Calculated properties

* TiAsTe4 (space group #12): r2SCAN+rVV10 centre-to-centre layer separation in the crystal 6.22 Å, shortest interlayer contact 3.63 Å
* ReOF2 (space group C2/m): r2SCAN+rVV10 centre-to-centre layer separation in the crystal 5.40 Å, shortest interlayer contact 2.83 Å